We ran DFT-r2SCAN on Nb₂PdSi₂ (space group Immm) and found that its unit cell volume (10 atoms) is 152.1 Å³ and its volume per atom is 15.21 Å³.

When Ca2TiGeO6 (space group I4/m) is calculated with optB88-vdW, the unit cell volume is 222.3 Å³ and the number of atoms in the cell is 20.

We ran PET-OMat-S (machine-learned potential) on TaCoAl₂ (space group P4/mmm) and found that its cell volume V (4 atoms) is 56.55 Å³.

When Ge2Sc2O5 (space group P-3m1) is calculated with r2SCAN+rVV10, the unit cell volume (Z = 1) is 115.6 Å³ and the volume per atom is 12.84 Å³.

We ran DFT-PBEsol on In₂GaAlO₆ (space group Cm) and found that its unit cell volume is 223.9 Å³ and its number of formula units Z is 2.

When DyRh₃C (space group Pm-3m) is calculated with DFT-PBEsol, the unit cell volume (5 atoms) is 69.91 Å³.

When SnGeSi₄O₁₂ (space group C2) is calculated with MACE-MPA-0+D3(BJ) (machine-learned potential), the conventional cell volume is 488.1 Å³, the number of atoms in the cell is 36 and the volume per atom is 13.56 Å³.

We ran rev-vdW-DF2 on HfZrTiTe3Se3 (space group Cm) and found that its volume of the unit cell is 477.1 Å³, its number of formula units Z is 2 and its volume per atom is 26.50 Å³.

We ran DFT-r2SCAN on GdSn3V7WO28 (space group P1) and found that its cell volume V is 706.8 Å³ and its number of formula units Z is 1.

We ran MACE-MPA-0 (machine-learned potential) on Al₅P₂As₃ (space group I-4m2) and found that its unit-cell volume (20 atoms) is 444.8 Å³.

When Zn₄Se₃Te (space group P3m1) is calculated with DFT-PBEsol, the cell volume V is 189.7 Å³ and the number of formula units Z is 1.

When Yb₃SnO (space group Pm-3m) is calculated with SevenNet-l3i5 (machine-learned potential), the unit cell volume (Z = 1) is 108.6 Å³.

We ran MACE-MPA-0 (machine-learned potential) on Ca₂TiReO₆ (space group Fm-3m) and found that its unit-cell volume is 485.2 Å³ and its number of atoms in the cell is 40.

When Fe₄Pt₂Au₃ (space group Imm2) is calculated with DFT-PBEsol, the unit cell volume (18 atoms) is 256.8 Å³.

When Cs₂NiGeBr₆ (space group R3m) is calculated with DFT-r2SCAN, the cell volume (hexagonal axes) is 1982 Å³, the number of atoms in the cell is 60 and the volume per atom is 33.03 Å³.

When CuWO4 (space group P2/c) is calculated with r2SCAN+U, the unit cell volume (24 atoms) is 263.8 Å³.

When Cu4O3 (space group I41/amd) is calculated with MACE-MPA-0 (machine-learned potential), the unit cell volume (Z = 4) is 345.6 Å³ and the volume per atom is 12.34 Å³.

We ran DFT-r2SCAN on Th₃MnBi₄N₂ (space group P4/nmm) and found that its unit cell volume is 519.0 Å³ and its number of atoms in the cell is 20.

We ran DFT-PBEsol on CuC2N3 (space group Pnma) and found that its volume of the conventional unit cell is 332.0 Å³, its number of atoms in the cell is 24 and its volume per atom is 13.83 Å³.

We ran DFT-PBE on L12 AuCu₃ and found that its volume of the unit cell (Z = 1) is 54.16 Å³.

We ran DFT-r2SCAN on BaMgMo2O8 (space group P-3m1) and found that its unit cell volume (12 atoms) is 202.0 Å³.

We ran DFT-PBE on Ga₃SbBi₂ (space group P3m1) and found that its conventional cell volume is 196.1 Å³ and its number of formula units Z is 1.

When Ga3AlN4 (space group P3m1) is calculated with PET-OMAD-S+D3(BJ) (machine-learned potential), the unit-cell volume is 87.72 Å³ and the number of formula units Z is 1.

When Ag2BeGeSe4 (space group I-4) is calculated with DFT-r2SCAN, the volume of the conventional unit cell is 368.3 Å³ and the number of atoms in the cell is 16.

We ran DFT-r2SCAN on Ti₂CO₆ (space group C222) and found that its unit cell volume is 271.6 Å³, its number of formula units Z is 2 and its volume per atom is 15.09 Å³.

When Co₅Si (space group Cmmm) is calculated with DFT-r2SCAN, the unit cell volume is 130.3 Å³ and the number of formula units Z is 2.

When Au₄ZrS₄ (space group I-42m) is calculated with HSE12s, the volume of the conventional unit cell is 411.3 Å³, the number of atoms in the cell is 18 and the volume per atom is 22.85 Å³.

We ran DFT (LDA) on AuGaO₂ (space group P6₃/mmc) and found that its unit cell volume (Z = 2) is 93.69 Å³.

When BaSrSe₂O₈ (space group R-3) is calculated with MS-PBEl, the volume of the unit cell (hexagonal axes) is 606.9 Å³ and the number of formula units Z is 3.

When In₅P₂Sb₃ (space group I-4m2) is calculated with DFT (LDA), the unit-cell volume (20 atoms) is 599.8 Å³ and the volume per atom is 29.99 Å³.

When CuAu-ordered InGaSb₂ is calculated with DFT-PBEsol, the unit-cell volume (4 atoms) is 126.3 Å³.

When Ca₂Os₂Ge₂C (space group C2/m) is calculated with DFT-r2SCAN, the cell volume V (Z = 2) is 254.4 Å³.